Computed values

When PdCuAu6 (P4/mmm) is calculated with r2SCAN, the Au–Au nearest-neighbor distance is 2.83 Å, the nearest-neighbour bond length d(Cu–Au) is 2.83 Å and the nearest-neighbour bond length d(Pd–Au) is 2.85 Å.